Calculated properties

Within r2SCAN, Ta4Nb4Pd (space group I4/mmm, tetragonal) is found to have a density of states at the Fermi level of 0.75 per eV per atom.

Within r2SCAN, RuCo5Cu2 (space group Immm, orthorhombic) is found to have an average volume per atom of 11.6 A^3/atom.